1. triclinic MnCu₁₆Sr₇O₂₄ (No. 1): r2SCAN+U unit-cell volume 623.5 Å³, number of atoms in the cell 48, volume per atom 12.99 Å³
2. tetragonal TiHfPb₂O₆ (No. 99): LDA+U unit-cell volume 128.9 Å³, number of formula units Z 1
3. Li2MgH4 (Imma): r2SCAN+rVV10 unit-cell volume 271.6 Å³, number of formula units Z 4
4. KCdSb (P4/nmm): r²SCAN unit-cell volume 193.0 Å³, number of atoms in the cell 6
5. Sn2ZrS4Se2 (P3m1): MACE-MPA-0+D3(BJ) (machine-learned potential) unit-cell volume 207.8 Å³, number of formula units Z 1
6. rhombohedral SnInNi₃Se₂ (No. 166): r²SCAN unit-cell volume (hexagonal axes, Z = 3) 358.4 Å³
7. LaNi5As3 (Cmcm): r²SCAN unit-cell volume 533.2 Å³, number of formula units Z 4
8. Cu2TiGeS4 (Cm): r²SCAN unit-cell volume 278.2 Å³, number of atoms in the cell 16
9. kesterite ZnAg₂SiS₄: AM05 unit-cell volume (Z = 2) 325.3 Å³
10. tetragonal MgTe₃ (No. 113): GGA-PBE unit-cell volume 287.0 Å³, number of formula units Z 2
11. orthorhombic Pt₃Cu₂IrMo₂ (No. 25): PET-OMat-S (machine-learned potential) unit-cell volume (Z = 1) 116.8 Å³
12. hexagonal Mo₂AuN₃ (No. 187): r²SCAN unit-cell volume 67.56 Å³, number of atoms in the cell 6